{"formula": "B27 iron monoboride", "xc": "RPBE", "total magnetic moment per formula unit [μB]": 1.19}
{"formula": "lead(II) selenide (PbSe)", "sg": "P4/nmm", "xc": "r²SCAN+rVV10", "net moment [μB per formula unit]": 0.00}